DFT results

## ScC in #62
r²SCAN results
volume per atom: 12 A^3/atom

## SiO₂-Al₂O₃-P₂O₅ glass (molar ratio 82.4:8.8:8.8)
r²SCAN results
remark: a learned potential made the glass
static dielectric constant ε_0: 3.96

## AgAuSe in C2/m
r²SCAN results
shear modulus G: 14.0 GPa
elastic modulus (E): 36.6 GPa
transverse contraction ratio: 0.31
density: 9.22 g/cm^3
modulus of hydrostatic compression: 28.1 GPa
universal anisotropy factor A_U: 1.5

## GaP, interstitial Ge (Geᵢ) diffusion, neutral charge state
HSE results
E_mig for 3D diffusion: 0.96 eV

## C20H10I8O4 in P-1
rVV10 results
E_f: -0.2 eV atom⁻¹

## Ir₂SnTe₆ in #12
HSE results
computed bandgap: 0.0 eV

## Sr₄Ba₃O₇ in #71, H in an interstitial position (Hᵢ), in the growth limit that most favours this defect
r²SCAN with HSE06 band edges results
remark: further charges may be stable
energy of formation for net charge +1 with the electron chemical potential at the VBM: -1.18 eV
energy of formation for net charge -1 with the electron chemical potential at the VBM: 4.44 eV

## TiPuLi₂F₈ in #82
r²SCAN+U results
electron occupation of the 6d subshell per plutonium atom: 0.9
mean energy of the filled plutonium 6d states measured from the valence band edge: -6.58 eV
electron occupation of the 5f subshell per plutonium atom: 5.2
mean energy of the filled plutonium 5f states measured from the valence band edge: -0.69 eV
electron occupation of the 3d subshell per titanium atom: 1.9
mean energy of the filled titanium 3d states measured from the valence band edge: -3.84 eV

## AlAgMg₂Ba in #107
GGA-PBEsol results
lowest zone-center optical phonon frequency (negative if imaginary): 77.50 cm-1
phonon-limited basal-plane resistivity at 300 K: 51.66 uOhm cm
phonon resistivity ρ_ph parallel to c at T = 300 K: 31.36 uOhm cm
electron-phonon coupling strength λ: 0.535
300 K electron mean free path: 5.128 nm

## Au4Bi3Sb in Pm-3m
r²SCAN+rVV10 results
N(E_F): 0.48 per eV per atom

## Ni₃Pd₂Fe₂ in #12, biaxially strained by -0.8% in the (001) plane
EAM (force field) results
E_strained − E_unstrained: 0.824 meV atom⁻¹
mean in-plane normal stress in the tension-positive convention: -1.382 GPa

## PaSc₃K₃S₈ in #166
r²SCAN+rVV10 results
E_f: -2.0 eV atom⁻¹